Simulation summary

Mo3Al (space group Fm-3m) by LAK -> unit cell volume 254.8 Å³, number of atoms in the cell 16
spinel hafnium(IV) nitride by PBEsol -> unit cell volume 726.5 Å³, number of atoms in the cell 56
Fe2Co2Ni (space group I4mm) by r2SCAN -> unit cell volume 112.0 Å³, number of atoms in the cell 10
Zn2Ge3O8 (space group P4332) by r2SCAN -> unit cell volume 554.8 Å³, number of atoms in the cell 52
ScPt2Si (space group Cmcm) by r2SCAN -> unit cell volume 253.9 Å³, number of formula units Z 4
Ti3Ru4Al (space group Pmmm) by r2SCAN+SOC -> unit cell volume 113.0 Å³, number of formula units Z 1
Y5Si3 (space group P63/mcm) by r2SCAN+rVV10 -> unit cell volume (Z = 2) 392.8 Å³
Ag2Nb2S5 (space group P21/m) by r2SCAN+rVV10 -> unit cell volume 337.7 Å³, number of formula units Z 2, volume per atom 18.76 Å³
CuAu2Zn (space group Fm-3m) by r2SCAN -> unit cell volume 240.2 Å³, number of formula units Z 4
Pd3VTe8 (space group C2/m) by r2SCAN+rVV10 -> unit cell volume 601.9 Å³, number of formula units Z 2, volume per atom 25.08 Å³
CuO (cupric oxide) (space group P42/mmc) by PET-OMat-S (machine-learned potential) -> unit cell volume 44.32 Å³, number of atoms in the cell 4
GaB2As3 (space group Imm2) by r2SCAN -> unit cell volume 196.1 Å³, number of atoms in the cell 12, volume per atom 16.34 Å³
KCrO2 (potassium chromite) (space group R-3m) by r2SCAN -> unit cell volume (hexagonal axes, Z = 3) 143.3 Å³
AgAlSe2 (silver aluminium selenide) (space group P-4m2) by PET-OMAD-S (machine-learned potential) -> unit cell volume 96.31 Å³, number of atoms in the cell 4
Zn2GeSiN4 (space group Pc) by PBE -> unit cell volume 178.2 Å³, number of atoms in the cell 16
TaVO4 (space group Pmn21) by MACE-MPA-0 (machine-learned potential) -> unit cell volume (12 atoms) 139.0 Å³, volume per atom 11.59 Å³
MgWO4 (magnesium tungstate) (space group I41/a) by PET-OMat-S (machine-learned potential) -> unit cell volume (Z = 4) 272.8 Å³
Pt6AuZn (space group P4/mmm) by r2SCAN -> unit cell volume (8 atoms) 122.2 Å³
SrNbIr (space group P4/nmm) by r2SCAN -> unit cell volume 152.8 Å³, number of formula units Z 2
Na2LiSbTe4 (space group I-4) by r2SCAN (remark: doubtful: it relaxed to a cell whose proportions differ from the given one's by over 8%) -> unit cell volume (16 atoms) 558.9 Å³, volume per atom 34.93 Å³
Hf4MnAs (space group P4/mcc) by PBE -> unit cell volume (Z = 2) 232.1 Å³, volume per atom 19.34 Å³
In7AsP6 (space group R3) by r2SCAN+rVV10 -> unit cell volume (hexagonal axes) 1085 Å³, number of formula units Z 3
N2S3O2 (space group C2/c) by r2SCAN+D4 -> unit cell volume (Z = 4) 476.0 Å³
ZrRh2Ga (space group Immm) by HSE06 -> unit cell volume 123.1 Å³, number of atoms in the cell 8